We ran DFT (r2SCAN) on CsH5I2O6F4 [P2_1/c] and found that its elastic tensor component C11 is 52.7 GPa, its elastic tensor component C12 is 8.6 GPa, its elastic tensor component C13 is 14.3 GPa, its elastic tensor component C22 is 29.5 GPa, its elastic tensor component C23 is 12.1 GPa and its elastic tensor component C33 is 26.1 GPa.
We ran DFT (r2SCAN) on Y2MnC2 [Pnma] and found that its maximum spin moment within an atomic sphere is 1.11 Bohr magnetons.